{"formula": "NbTiP2", "sg": "P-3m1", "case": "on the lattice of TiWP2", "xc": "r²SCAN", "resistivity times mean free path, ρλ (along c) [10⁻¹⁶ Ω m²]": 12.16}